| compound | symmetry | case | method | remark | result |
|---|---|---|---|---|---|
| bismuthinite (bismuth sulfide) | #62 | phosphorus incorporated on the sulfur sublattice, multiplicity 4, Wyckoff letter c, fractional position 0.05, 0.25, 0.63 | r2SCAN+rVV10 with HSE06 band edges | - | E(-1/+3) - E_VBM 0.97 eV; E_CBM - E(-1/+3) 1.01 eV |
| PdZnSr2O5 | #36 | zinc monovacancy, equilibrated with the crystal's decomposition phases | r2SCAN with HSE06 band edges | - | E_form (EF at midgap) 2.54 eV |
| MnZn3S4 | #121 | - | r2SCAN+rVV10 | without LO-TO splitting | ω_max(Γ) 339 cm^-1 |
| 1L-MoSi2N4 supported on Nb (110) | - | - | r2SCAN+rVV10 | - | ideal work of separation (unrelaxed) 0.483 J/m2; work function Φ of the contact 4.656 eV; change in E_vac after adding the 2D layer -1.068 eV |
| CuMg2 | #70 | - | DFT-r2SCAN | - | Cu 3d orbital occupancy per atom 9.8; DOS-weighted average of E − EF over occupied Cu 3d states -3.39 eV |
| tetradymite-type Sb2Te2Se | #166 | - | r2SCAN+rVV10 | - | energy above the hull (EAH) 0.0 meV/atom; crystal binding energy relative to isolated atoms 2.86 eV per atom; ρ_calc 6.18 g/cm³; E_form (SOC) -0.189 eV per atom |
| NaTi5Se8 | C2/m | - | DFT-r2SCAN | - | elastic stiffness C44 25.8 GPa; elastic stiffness C55 32.1 GPa; elastic stiffness C66 32.9 GPa; elastic stiffness C15 3.7 GPa; elastic stiffness C25 -0.3 GPa; elastic stiffness C35 5.5 GPa |
| LaEr3S6 | P21/m | - | DFT-r2SCAN | without LO-TO splitting | ω_max(Γ) 344 cm^-1 |